Simulation summary

With PBEsol, we obtain for Co₃CuAl₄ (P4/mmm) a conventional cell volume (8 atoms) of 93.09 Å³.

With LDA, we obtain for Cd₂SiS₄ (I4̄2m) a unit cell volume of 322.0 Å³ and a number of formula units Z of 2.

With r2SCAN, we obtain for Sr2Au3Ga (Pmm2) a unit cell volume (Z = 1) of 151.2 Å³ and a volume per atom of 25.20 Å³.

Calculations on NaCoMnSe₃ (P2₁/m) with r2SCAN yield a unit cell volume (12 atoms) of 270.7 Å³.

With HSE06+D3, we obtain for CuIn₃Sb₂Te₂ (Fmm2) a unit-cell volume of 1002 Å³ and a number of atoms in the cell of 32.

With RPBE, we obtain for TiMo6Al (Pm-3) a unit cell volume (Z = 1) of 127.9 Å³.

With r2SCAN+rVV10, we obtain for Na5Sn2Bi (P4/mmm) a unit-cell volume (8 atoms) of 210.6 Å³.

Calculations on AgCu4 (P42/m) with PBEsol yield a volume of the unit cell of 249.4 Å³, a number of atoms in the cell of 20 and a volume per atom of 12.47 Å³.

With r2SCAN, we obtain for CaB₆ (Pm3̄m) a unit cell volume of 70.80 Å³ and a number of atoms in the cell of 7.

With PBEsol, we obtain for CuAgZnBr4 (P222) a unit-cell volume of 189.0 Å³ and a number of formula units Z of 1.

With HSE12s+SOC, we obtain for Lu₆N₃S₂O (C2/m) a cell volume of 366.1 Å³ and a number of formula units Z of 2.

With r2SCAN, we obtain for PbCl2-type BaF₂ a volume of the unit cell of 214.6 Å³ and a number of atoms in the cell of 12.

Calculations on Mn₂AlSi₂ (P3̄m1) with PBEsol (remark: not the ground state) yield a volume of the conventional unit cell (Z = 1) of 66.09 Å³.

With rev-vdW-DF2, we obtain for Rb₂KRhCl₆ (P3̄m1) a unit cell volume of 319.4 Å³, a number of atoms in the cell of 10 and a volume per atom of 31.94 Å³.

With r2SCAN+D4, we obtain for Ba₂CuIn (Fm3̄m) a unit cell volume (Z = 4) of 556.1 Å³.

Calculations on Tl₂O (P3̄m1) with HSE06+D3 yield a unit cell volume (3 atoms) of 65.97 Å³.

Calculations on defect chalcopyrite CdGa₂S₄ with rVV10 yield a volume of the conventional unit cell of 324.8 Å³ and a number of atoms in the cell of 14.

Calculations on PbAl₂ZrO₆ (I4̄2m) with MACE-MPA-0 (machine-learned potential) yield a volume of the unit cell (20 atoms) of 215.6 Å³.

With PBEsol, we obtain for Nb₃Ag (Pm3̄m) a volume of the unit cell of 69.12 Å³, a number of formula units Z of 1 and a volume per atom of 17.28 Å³.

Calculations on ZnTa₂O₆ (Imm2) with HSE06 yield a unit cell volume (18 atoms) of 216.9 Å³ and a volume per atom of 12.05 Å³.

With r2SCAN, we obtain for Pb₂MnTiO₆ (I4mm) a cell volume (20 atoms) of 235.6 Å³.

With r2SCAN, we obtain for Ta₄FeSi (P4/mcc) a unit-cell volume of 191.8 Å³ and a number of formula units Z of 2.

Calculations on LiCu₃TiTe₄ (P4̄3m) with r2SCAN yield a unit cell volume of 225.5 Å³ and a number of atoms in the cell of 9.

With r2SCAN, we obtain for Hf₂Fe₂Ir₂AlGa (P4̄m2) a cell volume of 231.5 Å³, a number of formula units Z of 2 and a volume per atom of 14.47 Å³.